DFT results

Q: What does r²SCAN+rVV10 shifted to the HSE06 gap give for CsCaGaS3 (Cmcm)?
A: The direct absorption onset at α = 1 μm⁻¹ is 3.19 eV, the calculated absorption edge offset above Eg is 0.12 eV, the direct absorption onset at α = 10 μm⁻¹ is 4.95 eV, the absorption coefficient at 589 nm from direct transitions is 0.00 per μm and the ideal solar cell efficiency for a 0.5 μm thick absorber with direct absorption only is 2.8 %.

Q: What does r²SCAN+rVV10 shifted to the HSE06 gap give for C6Br2F4 (P21/c)?
A: The direct absorption onset at α = 1 μm⁻¹ is 4.90 eV, the calculated absorption edge offset above Eg is 0.58 eV, the direct absorption onset at α = 10 μm⁻¹ is 5.32 eV, the absorption coefficient at 589 nm from direct transitions is 0.00 per μm and the ideal solar cell efficiency for a 0.5 μm thick absorber with direct absorption only is 0.0 %.

Q: What does r²SCAN+rVV10 shifted to the HSE06 gap give for K2InCl3 (Pmmn)?
A: The direct absorption onset at α = 1 μm⁻¹ is 3.84 eV, the calculated absorption edge offset above Eg is 0.02 eV, the direct absorption onset at α = 10 μm⁻¹ is 4.04 eV, the absorption coefficient at 589 nm from direct transitions is 0.00 per μm and the ideal solar cell efficiency for a 0.5 μm thick absorber with direct absorption only is 0.2 %.

Q: What does r²SCAN+U shifted to the HSE06 gap give for V2O3F3 (P1)?
A: The direct absorption onset at α = 1 μm⁻¹ is 2.97 eV, the calculated absorption edge offset above Eg is 0.02 eV, the direct absorption onset at α = 10 μm⁻¹ is 3.06 eV, the absorption coefficient at 589 nm from direct transitions is 0.00 per μm and the ideal solar cell efficiency for a 0.5 μm thick absorber with direct absorption only is 4.9 %.

Task: estimate the r²SCAN+rVV10 shifted to the HSE06 gap result for Cs3Tl3GeBr8 (R-3m).
Answer: direct absorption onset at α = 1 μm⁻¹ 3.82 eV, calculated absorption edge offset above Eg 0.06 eV, direct absorption onset at α = 10 μm⁻¹ 4.54 eV, absorption coefficient at 589 nm from direct transitions 0.00 per μm and ideal solar cell efficiency for a 0.5 μm thick absorber with direct absorption only 0.2 %

Task: estimate the r²SCAN+rVV10 shifted to the HSE06 gap result for K2LiCdBr5 (Cmc21).
Answer: direct absorption onset at α = 1 μm⁻¹ 4.37 eV, calculated absorption edge offset above Eg 0.17 eV, direct absorption onset at α = 10 μm⁻¹ 5.05 eV, absorption coefficient at 589 nm from direct transitions 0.00 per μm and ideal solar cell efficiency for a 0.5 μm thick absorber with direct absorption only 0.0 %

Task: estimate the r²SCAN+U shifted to the HSE06 gap result for Fe2(SeO3)3·H2O (P21/c).
Answer: direct absorption onset at α = 1 μm⁻¹ 3.64 eV, calculated absorption edge offset above Eg 0.04 eV, direct absorption onset at α = 10 μm⁻¹ 3.74 eV, absorption coefficient at 589 nm from direct transitions 0.00 per μm and ideal solar cell efficiency for a 0.5 μm thick absorber with direct absorption only 0.8 %

Task: estimate the r²SCAN+rVV10 shifted to the HSE06 gap result for C10H3Br2Cl2IN2 (P1).
Answer: direct absorption onset at α = 1 μm⁻¹ 4.10 eV, calculated absorption edge offset above Eg 0.03 eV, direct absorption onset at α = 10 μm⁻¹ 4.34 eV, absorption coefficient at 589 nm from direct transitions 0.00 per μm and ideal solar cell efficiency for a 0.5 μm thick absorber with direct absorption only 0.0 %

Task: estimate the r²SCAN+U shifted to the HSE06 gap result for Ca5Mn8O13 (R3m).
Answer: direct absorption onset at α = 1 μm⁻¹ 3.90 eV, calculated absorption edge offset above Eg 0.78 eV, direct absorption onset at α = 10 μm⁻¹ 4.91 eV, absorption coefficient at 589 nm from direct transitions 0.00 per μm and ideal solar cell efficiency for a 0.5 μm thick absorber with direct absorption only 0.7 %

Q: What does r²SCAN shifted to the HSE06 gap give for Pa2PuO7 (R-3m)?
A: The direct absorption onset at α = 1 μm⁻¹ is 3.39 eV, the calculated absorption edge offset above Eg is 0.48 eV, the direct absorption onset at α = 10 μm⁻¹ is 4.72 eV, the absorption coefficient at 589 nm from direct transitions is 0.00 per μm and the ideal solar cell efficiency for a 0.5 μm thick absorber with direct absorption only is 1.4 %.

Task: estimate the r²SCAN+rVV10 shifted to the HSE06 gap result for Rb2ThI5Cl (I4mm).
Answer: direct absorption onset at α = 1 μm⁻¹ 3.94 eV, calculated absorption edge offset above Eg 0.23 eV, direct absorption onset at α = 10 μm⁻¹ 4.16 eV, absorption coefficient at 589 nm from direct transitions 0.00 per μm and ideal solar cell efficiency for a 0.5 μm thick absorber with direct absorption only 0.1 %

Q: What does r²SCAN+rVV10 shifted to the HSE06 gap give for C14H11Br2N (P21)?
A: The direct absorption onset at α = 1 μm⁻¹ is 3.55 eV, the calculated absorption edge offset above Eg is 0.02 eV, the direct absorption onset at α = 10 μm⁻¹ is 3.66 eV, the absorption coefficient at 589 nm from direct transitions is 0.00 per μm and the ideal solar cell efficiency for a 0.5 μm thick absorber with direct absorption only is 1.0 %.

Q: What does r²SCAN shifted to the HSE06 gap give for Sn3GeO8 (Immm)?
A: The direct absorption onset at α = 1 μm⁻¹ is 3.66 eV, the calculated absorption edge offset above Eg is 0.78 eV, the direct absorption onset at α = 10 μm⁻¹ is 4.95 eV, the absorption coefficient at 589 nm from direct transitions is 0.00 per μm and the ideal solar cell efficiency for a 0.5 μm thick absorber with direct absorption only is 0.6 %.

Q: What does r²SCAN+rVV10 shifted to the HSE06 gap give for Na3LiTh2Se6 (C2/m)?
A: The direct absorption onset at α = 1 μm⁻¹ is 3.43 eV, the calculated absorption edge offset above Eg is 0.32 eV, the direct absorption onset at α = 10 μm⁻¹ is 3.68 eV, the absorption coefficient at 589 nm from direct transitions is 0.00 per μm and the ideal solar cell efficiency for a 0.5 μm thick absorber with direct absorption only is 1.6 %.

Q: What does r²SCAN+rVV10 shifted to the HSE06 gap give for α-PbSnF4 (P4/nmm)?
A: The direct absorption onset at α = 1 μm⁻¹ is 4.38 eV, the calculated absorption edge offset above Eg is 0.14 eV, the direct absorption onset at α = 10 μm⁻¹ is 4.43 eV, the absorption coefficient at 589 nm from direct transitions is 0.00 per μm and the ideal solar cell efficiency for a 0.5 μm thick absorber with direct absorption only is 0.0 %.

Task: estimate the r²SCAN shifted to the HSE06 gap result for TlGd(SeO4)2 (P-3m1).
Answer: direct absorption onset at α = 1 μm⁻¹ 6.00 eV, calculated absorption edge offset above Eg 0.46 eV, direct absorption onset at α = 10 μm⁻¹ 6.19 eV, absorption coefficient at 589 nm from direct transitions 0.00 per μm and ideal solar cell efficiency for a 0.5 μm thick absorber with direct absorption only 0.0 %

Task: estimate the r²SCAN shifted to the HSE06 gap result for CaPtO3 (P6322).
Answer: direct absorption onset at α = 1 μm⁻¹ 4.09 eV, calculated absorption edge offset above Eg 0.31 eV, direct absorption onset at α = 10 μm⁻¹ 4.52 eV, absorption coefficient at 589 nm from direct transitions 0.00 per μm and ideal solar cell efficiency for a 0.5 μm thick absorber with direct absorption only 0.0 %

Q: What does r²SCAN+U+rVV10 shifted to the HSE06 gap give for RbBa2CrBr8 (P2/m)?
A: The direct absorption onset at α = 1 μm⁻¹ is 3.21 eV, the calculated absorption edge offset above Eg is 0.18 eV, the direct absorption onset at α = 10 μm⁻¹ is 3.64 eV, the absorption coefficient at 589 nm from direct transitions is 0.00 per μm and the ideal solar cell efficiency for a 0.5 μm thick absorber with direct absorption only is 2.9 %.

Task: estimate the r²SCAN+rVV10 shifted to the HSE06 gap result for FrEuCl3 (I4/mcm).
Answer: direct absorption onset at α = 1 μm⁻¹ 3.32 eV, calculated absorption edge offset above Eg 0.39 eV, direct absorption onset at α = 10 μm⁻¹ 4.38 eV, absorption coefficient at 589 nm from direct transitions 0.00 per μm and ideal solar cell efficiency for a 0.5 μm thick absorber with direct absorption only 2.2 %

Q: What does r²SCAN shifted to the HSE06 gap give for Li2PaF6 (P-31m)?
A: The direct absorption onset at α = 1 μm⁻¹ is 3.88 eV, the calculated absorption edge offset above Eg is 0.06 eV, the direct absorption onset at α = 10 μm⁻¹ is 6.06 eV, the absorption coefficient at 589 nm from direct transitions is 0.00 per μm and the ideal solar cell efficiency for a 0.5 μm thick absorber with direct absorption only is 0.1 %.

Task: estimate the r²SCAN shifted to the HSE06 gap result for Li4TiSnO6 (C2).
Answer: direct absorption onset at α = 1 μm⁻¹ 5.11 eV, calculated absorption edge offset above Eg 0.16 eV, direct absorption onset at α = 10 μm⁻¹ 5.17 eV, absorption coefficient at 589 nm from direct transitions 0.00 per μm and ideal solar cell efficiency for a 0.5 μm thick absorber with direct absorption only 0.0 %

Task: estimate the r²SCAN+U+rVV10 shifted to the HSE06 gap result for SrPb2MnCl8 (P2/m).
Answer: direct absorption onset at α = 1 μm⁻¹ 4.67 eV, calculated absorption edge offset above Eg 0.20 eV, direct absorption onset at α = 10 μm⁻¹ 5.06 eV, absorption coefficient at 589 nm from direct transitions 0.00 per μm and ideal solar cell efficiency for a 0.5 μm thick absorber with direct absorption only 0.0 %

Q: What does r²SCAN+rVV10 shifted to the HSE06 gap give for As2S3O12 (P21/c)?
A: The direct absorption onset at α = 1 μm⁻¹ is 6.61 eV, the calculated absorption edge offset above Eg is 0.12 eV, the direct absorption onset at α = 10 μm⁻¹ is 6.93 eV, the absorption coefficient at 589 nm from direct transitions is 0.00 per μm and the ideal solar cell efficiency for a 0.5 μm thick absorber with direct absorption only is 0.0 %.

Q: What does r²SCAN shifted to the HSE06 gap give for Cs2RaP2O6 (R-3m)?
A: The direct absorption onset at α = 1 μm⁻¹ is 6.31 eV, the calculated absorption edge offset above Eg is 0.55 eV, the direct absorption onset at α = 10 μm⁻¹ is 6.73 eV, the absorption coefficient at 589 nm from direct transitions is 0.00 per μm and the ideal solar cell efficiency for a 0.5 μm thick absorber with direct absorption only is 0.0 %.